{"compound": "AlCuNiTi", "space_group": "No. 187", "system": "lattice parameters set to ZrNiCuAl values", "method": "PBEsol+DMFT", "Sommerfeld coefficient γ [mJ/(mol K²)]": 11.372}
{"compound": "Zn4Pt2Ba", "space_group": "No. 136", "method": "r²SCAN", "energy above hull (E_hull) [meV/atom]": 4, "cohesive energy per atom [eV per atom]": 3.35, "D(EF) [per eV per atom]": 0.27, "Sommerfeld parameter γ from the bare DOS at EF [mJ/(mol K²)]": 4.41, "density [g/cc]": 10.12, "formation energy per atom including spin-orbit coupling [eV per atom]": -0.566}
{"compound": "BiSe2", "space_group": "No. 12", "method": "r2SCAN+rVV10", "S_vib at 50 K [J/(mol K)]": 27.6, "S_vib at 100 K [J/(mol K)]": 61.8, "S_vib at 200 K [J/(mol K)]": 107.7, "S_vib at 298 K [J/(mol K)]": 136.2, "S_vib at 600 K [J/(mol K)]": 187.8, "S_vib at 1000 K [J/(mol K)]": 225.6}
{"compound": "AlRh2Ta", "space_group": "No. 123", "method": "PBEsol+DMFT", "Sommerfeld coefficient γ [mJ/(mol K²)]": 4.716}
{"compound": "InTi", "space_group": "No. 62", "method": "r²SCAN", "energy above hull (E_hull) [meV/atom]": 58, "cohesive energy per atom [eV per atom]": 3.75, "D(EF) [per eV per atom]": 0.50, "Sommerfeld parameter γ from the bare DOS at EF [mJ/(mol K²)]": 2.36, "density [g/cc]": 6.91}
{"compound": "Ir2Ru", "space_group": "No. 164", "method": "r²SCAN", "energy above hull (E_hull) [meV/atom]": 23, "cohesive energy per atom [eV per atom]": 6.87, "D(EF) [per eV per atom]": 0.89, "Sommerfeld parameter γ from the bare DOS at EF [mJ/(mol K²)]": 6.33, "density [g/cc]": 19.23, "formation energy per atom including spin-orbit coupling [eV per atom]": -0.028}
{"compound": "Y2Au3Si2", "space_group": "C2/m", "method": "r²SCAN", "energy above hull (E_hull) [meV/atom]": 113, "cohesive energy per atom [eV per atom]": 4.69, "D(EF) [per eV per atom]": 0.28, "Sommerfeld parameter γ from the bare DOS at EF [mJ/(mol K²)]": 4.69, "density [g/cc]": 10.14, "formation energy per atom including spin-orbit coupling [eV per atom]": -0.733}
{"compound": "Ga2Cu2Ni2TiHf", "space_group": "No. 115", "method": "r²SCAN", "energy above hull (E_hull) [meV/atom]": 40, "cohesive energy per atom [eV per atom]": 4.66, "D(EF) [per eV per atom]": 0.39, "Sommerfeld parameter γ from the bare DOS at EF [mJ/(mol K²)]": 7.28, "density [g/cc]": 9.44, "formation energy per atom including spin-orbit coupling [eV per atom]": -0.430}